DFT results

| Formula | Symmetry | System | Theory | Remark | Result |
|---|---|---|---|---|---|
| 4H-SiC | P63mc | H interstitial paired with substitutional Be on the Si site | DFT-HSE06 | - | pair binding energy (Fermi level at the valence band maximum, positive if bound) 1.77 eV; pair binding energy (Fermi level in the middle of the gap, positive if bound) 3.02 eV; pair binding energy (Fermi level at the conduction band minimum, positive if bound) 0.28 eV; pair binding energy (neutral defects, positive if bound) 4.11 eV |
| monoclinic HfO2 | P21/c | C on O's site next to N on O's site | DFT-HSE06 | C_O–N_O(+7) may not be converged; the host may rearrange around C_O(+6); C_O(+6) may not be converged; a level of C_O–N_O may be missing | pair binding energy ((C_{O}–N_{O})^••••••• formed from C_{O}^•••••• + N_{O}^•, positive if bound) 0.34 eV |
| beta-Ga2O3 | C2/m | substitutional Ge on the Ga site paired with substitutional C on the O site | DFT-HSE06 | - | pair binding energy (Fermi level in the middle of the gap, positive if bound) -0.30 eV; pair binding energy (Fermi level at the conduction band minimum, positive if bound) 1.70 eV; pair binding energy (neutral defects, positive if bound) 1.64 eV |
| β-Si3N4 | P63/m | C on Si's site next to Ti on Si's site | DFT-HSE06 | - | pair binding energy (Fermi level at the valence band maximum, positive if bound) 0.64 eV; pair binding energy (Fermi level in the middle of the gap, positive if bound) 0.31 eV; pair binding energy (neutral defects, positive if bound) 0.31 eV |
| monoclinic ZrO2 | P21/c | substitutional Ta on the Zr site paired with substitutional La on the Zr site | PBE0 | - | pair binding energy ((La_{Zr}–Ta_{Zr})^• formed from La_{Zr}^× + Ta_{Zr}^•, positive if bound) 0.13 eV; pair binding energy ((La_{Zr}–Ta_{Zr})^× formed from La_{Zr}′ + Ta_{Zr}^•, positive if bound) 0.29 eV; pair binding energy ((La_{Zr}–Ta_{Zr})′ formed from La_{Zr}′ + Ta_{Zr}^×, positive if bound) 0.13 eV |
| w-AlN | - | Al vacancy paired with substitutional Be on the Al site | PBE0 | Be_Al–v_Al can rearrange into a lower defect; v_Al can rearrange into a lower defect | pair binding energy ((Be_{Al}–V_{Al})^× formed from Be_{Al}^× + V_{Al}^×, positive if bound) 0.72 eV; pair binding energy ((Be_{Al}–V_{Al})′ formed from Be_{Al}′ + V_{Al}^×, positive if bound) 0.19 eV; pair binding energy ((Be_{Al}–V_{Al})′′ formed from Be_{Al}′ + V_{Al}′, positive if bound) -0.07 eV; pair binding energy ((Be_{Al}–V_{Al})′′′ formed from Be_{Al}′ + V_{Al}′′, positive if bound) -0.52 eV |
| alpha-quartz SiO2 | P3221 | Na interstitial paired with substitutional S on the O site | DFT-HSE06 | the host may rearrange around Na_i(-1) | pair binding energy ((S_{O}–Na_{i})′ formed from S_{O}^× + Na_{i}′, positive if bound) 1.10 eV |
| α-Al2O3 | R-3c | substitutional Si on the Al site paired with substitutional Cl on the O site | PBE0 | Cl_O–Si_Al(-2) has rearranged away from the named sites; the host may rearrange around Cl_O–Si_Al(-2); the host may rearrange around Cl_O(-1) | pair binding energy ((Cl_{O}–Si_{Al})′′ formed from Cl_{O}′ + Si_{Al}′, positive if bound) 2.29 eV |
| A-type La2O3 | - | substitutional Zr on the La site paired with substitutional F on the O site | DFT-HSE06 | a level of F_O–Zr_La(-2) may be missing | pair binding energy (Fermi level at the conduction band minimum, positive if bound) 0.45 eV |
| wurtzite GaN | P63mc | Ge on Ga's site next to In on Ga's site | DFT-r2SCAN | - | pair binding energy ((Ge_{Ga}–In_{Ga})^• formed from Ge_{Ga}^• + In_{Ga}^×, positive if bound) 0.04 eV |
| monoclinic InGaZnO4 | P2/m | substitutional W on the In site paired with substitutional N on the O site, ordered alloy phase | PBE0 | N_O–W_In(+7) has rearranged away from the named sites; N_O–W_In(+7) may not be converged; N_O(+4) may not be converged; W_In(+3) may not be converged | pair binding energy ((N_{O}–W_{In})^••••••• formed from N_{O}^•••• + W_{In}^•••, positive if bound) -2.42 eV |
| ordered Hf0.5Zr0.5O2 | Pc | substitutional Y on the Zr site paired with substitutional Sc on the Hf site, ordered alloy phase | DFT-r2SCAN | - | pair binding energy ((Sc_{Hf}–Y_{Zr})^× formed from Sc_{Hf}^× + Y_{Zr}^×, positive if bound) 0.15 eV; pair binding energy ((Sc_{Hf}–Y_{Zr})′′ formed from Sc_{Hf}′ + Y_{Zr}′, positive if bound) -0.12 eV |
| bixbyite In2O3 | Ia-3 | Sn on In's site next to a vacancy of In | DFT-HSE06 | - | pair binding energy ((Sn_{In}–V_{In})′′ formed from Sn_{In}^• + V_{In}′′′, positive if bound) 1.21 eV |